DFT results

PBEsol run on rhombohedral Zr2N (space group R-3m) finished: cell volume V (hexagonal axes, Z = 3) = 143.4 Å³
SevenNet-0 (machine-learned potential) run on tetragonal Sr2HfSnO6 (space group I4/m) finished: volume of the conventional unit cell (Z = 2) = 276.8 Å³
r2SCAN run on gallium-III finished: volume of the unit cell = 35.55 Å³, number of atoms in the cell = 2
PBEsol run on cubic Ru3Pt (space group Pm-3m) finished: conventional cell volume = 54.80 Å³, number of atoms in the cell = 4
r2SCAN+rVV10 run on orthorhombic AgPb2BiSe4 (space group Cmmm) finished: unit-cell volume = 429.0 Å³, number of atoms in the cell = 16
PET-OMat-S (machine-learned potential) run on Sc4PAsBi2 (space group P2/m) finished: volume of the conventional unit cell (8 atoms) = 185.6 Å³
PBEsol run on monoclinic In2GaAs3 (space group Cm) finished: cell volume V = 631.5 Å³, number of formula units Z = 4
HSEsol run on CrB-type scandium monosilicide finished: volume of the conventional unit cell (8 atoms) = 140.9 Å³, volume per atom = 17.61 Å³
PET-OMat-S (machine-learned potential) run on orthorhombic ordered AlAs0.75Sb0.25 (space group Pmm2) finished: cell volume V = 200.7 Å³, number of atoms in the cell = 8
PBEsol run on monoclinic Sr2ZnN2 (space group C2/m) finished: unit cell volume = 372.1 Å³, number of atoms in the cell = 20, volume per atom = 18.61 Å³
r2SCAN run on orthorhombic NaAg3O2 (space group Ibam) finished: volume of the conventional unit cell (24 atoms) = 380.4 Å³
PBEsol run on tetragonal Ta3Mo4 (space group I4/mmm) finished: conventional cell volume (Z = 2) = 225.9 Å³
r2SCAN run on hexagonal Sc5Ir3 (space group P63/mcm) finished: unit cell volume (16 atoms) = 305.1 Å³
r2SCAN run on SrSnN2 (space group R-3m) finished: cell volume V (hexagonal axes, 12 atoms) = 173.5 Å³
HSE06 run on triclinic TbSbO4 (space group P-1) finished: cell volume = 301.2 Å³, number of atoms in the cell = 24
PBEsol run on hexagonal Ti3C2Ta (space group P63/mmc) finished: unit cell volume = 151.8 Å³, number of atoms in the cell = 12, volume per atom = 12.65 Å³
vdW-DF2 run on trigonal CdHgS2 (space group P3m1) finished: unit cell volume = 346.6 Å³, number of formula units Z = 3, volume per atom = 28.89 Å³
PBEsol run on cubic ZnNi2O4 (space group Fd-3m) finished: unit cell volume (Z = 8) = 543.1 Å³
MACE-MPA-0 (machine-learned potential) run on rhombohedral Al3InGa4As8 (space group R3m) finished: cell volume (hexagonal axes) = 1166 Å³, number of formula units Z = 3, volume per atom = 24.29 Å³
r2SCAN+U run on FePtO4 (space group Cmmm) finished: conventional cell volume (12 atoms) = 128.6 Å³, volume per atom = 10.72 Å³
MACE-MPA-0 (machine-learned potential) run on cubic AgAu2Sn (space group F-43m) finished: volume of the conventional unit cell (Z = 4) = 314.4 Å³
r2SCAN run on monoclinic Sr5Ir2Zn5 (space group C2/m) finished: conventional cell volume (Z = 2) = 651.1 Å³, volume per atom = 27.13 Å³
r2SCAN run on hexagonal Co3GaGe2 (space group P6/mmm) finished: volume of the unit cell (6 atoms) = 82.38 Å³
PBE run on Pb2SeS (space group P4/mmm) finished: cell volume = 114.0 Å³, number of formula units Z = 1